Calculated properties

- triclinic Ti₄O₇ [P1, No. 1]: r2SCAN+U bulk/shear modulus ratio 2.25, longitudinal speed of sound 8.36 km s⁻¹, transverse sound velocity 4.42 km s⁻¹, average sound speed v_avg 4.94 km s⁻¹, Debye characteristic temperature 666 K, minimum lattice thermal conductivity 2.0 W/m-K
- trigonal Al₁₃Sr₇ [P3̄m1, No. 164]: r2SCAN meta-GGA (remark: metallic, and in good metals electrons carry most of the heat) bulk/shear modulus ratio 1.31, longitudinal speed of sound 5.44 km s⁻¹, transverse sound velocity 3.35 km s⁻¹, average sound speed v_avg 3.69 km s⁻¹, Debye characteristic temperature 377 K, minimum lattice thermal conductivity 0.80 W/m-K
- rhombohedral CrZnF₆ [R3̄, No. 148]: r2SCAN+U bulk/shear modulus ratio 1.06, longitudinal speed of sound 4.27 km s⁻¹, transverse sound velocity 2.76 km s⁻¹, average sound speed v_avg 3.03 km s⁻¹, Debye characteristic temperature 395 K, minimum lattice thermal conductivity 1.0 W/m-K
- Cu2HfS3 [C2/m]: r2SCAN meta-GGA bulk/shear modulus ratio 2.36, longitudinal speed of sound 3.79 km s⁻¹, transverse sound velocity 1.97 km s⁻¹, average sound speed v_avg 2.21 km s⁻¹, Debye characteristic temperature 248 K, minimum lattice thermal conductivity 0.61 W/m-K
- tetragonal Ag₂Mg₆La [P4/mmm, No. 123]: r2SCAN meta-GGA (remark: metallic, and in good metals electrons carry most of the heat) bulk/shear modulus ratio 2.96, longitudinal speed of sound 4.18 km s⁻¹, transverse sound velocity 2.02 km s⁻¹, average sound speed v_avg 2.27 km s⁻¹, Debye characteristic temperature 236 K, minimum lattice thermal conductivity 0.56 W/m-K
- rhombohedral ordered Y₂Ge₀.₂₅Si₀.₇₅Te [R3̄m, No. 166]: r2SCAN+rVV10 (remark: metallic, and in good metals electrons carry most of the heat) bulk/shear modulus ratio 1.53, longitudinal speed of sound 4.84 km s⁻¹, transverse sound velocity 2.86 km s⁻¹, average sound speed v_avg 3.17 km s⁻¹, Debye characteristic temperature 313 K, minimum lattice thermal conductivity 0.65 W/m-K
- monoclinic Co₃ScP₂ [C2/m, No. 12]: r2SCAN meta-GGA (remark: metallic, and in good metals electrons carry most of the heat) bulk/shear modulus ratio 1.77, longitudinal speed of sound 7.46 km s⁻¹, transverse sound velocity 4.24 km s⁻¹, average sound speed v_avg 4.71 km s⁻¹, Debye characteristic temperature 612 K, minimum lattice thermal conductivity 1.7 W/m-K
- tetragonal Mg₅ScY₄ [P4/mmm, No. 123]: r2SCAN meta-GGA (remark: metallic, and in good metals electrons carry most of the heat) bulk/shear modulus ratio 1.67, longitudinal speed of sound 5.04 km s⁻¹, transverse sound velocity 2.91 km s⁻¹, average sound speed v_avg 3.23 km s⁻¹, Debye characteristic temperature 321 K, minimum lattice thermal conductivity 0.67 W/m-K